Task: estimate the DFT (r2SCAN) result for Y2Ir3PtGe4 (P-4m2).
Answer: worst-axis ρ_0λ 65.4 ×10⁻¹⁶ Ω m²

Task: estimate the DFT (r2SCAN) result for Mg5Pt6Zn (Cmmm).
Answer: worst-axis ρ_0λ 15.4 ×10⁻¹⁶ Ω m²

Q: What does DFT (r2SCAN) give for Ba6IrPtAg2 (R3)?
A: The worst-axis ρ_0λ is 38.4 ×10⁻¹⁶ Ω m².

Q: What does DFT (r2SCAN) give for Y2Pd3CuSi4 (P-4m2)?
A: The worst-axis ρ_0λ is 19.8 ×10⁻¹⁶ Ω m².

Q: What does DFT (r2SCAN) give for Rh3S8 (R-3)?
A: The worst-axis ρ_0λ is 69.6 ×10⁻¹⁶ Ω m².

Task: estimate the DFT (r2SCAN) result for ScHf2P2 (P4/mbm).
Answer: worst-axis ρ_0λ 58.4 ×10⁻¹⁶ Ω m²

Task: estimate the DFT (r2SCAN) result for Sr2CaPt7B2 (R-3m).
Answer: worst-axis ρ_0λ 48.4 ×10⁻¹⁶ Ω m²

Task: estimate the DFT (r2SCAN) result for Rh4SnSb (Cmcm).
Answer: worst-axis ρ_0λ 23.1 ×10⁻¹⁶ Ω m²